O3-NaO$_2$Sc by PET-OMAD-S (machine-learned potential) → frequency of the lowest Γ-point optical mode (negative values denote imaginary frequencies) 162.9 cm^-1, mean linear expansion coefficient α at 300 K 13.84 ppm/K, basal-plane linear expansion coefficient α$_⊥$ at 300 K 11.76 ppm/K, linear thermal expansion coefficient parallel to the c axis at 300 K 18.00 ppm/K, Gruneisen gamma at 300 K 1.448, heat capacity at constant pressure (300 K) 82.32 J/(mol K)
antifluorite Na$_2$O by PBEsol → frequency of the lowest Γ-point optical mode (negative values denote imaginary frequencies) 238.4 cm^-1, mean linear expansion coefficient α at 300 K 27.01 ppm/K, Gruneisen gamma at 300 K 1.508, heat capacity at constant pressure (300 K) 69.27 J/(mol K), S_298.15 75.24 J/(mol K) [experimental value: heat capacity 69.1 J/(mol K) (298 K), standard entropy 75.06 J/(mol K) (298.15 K)]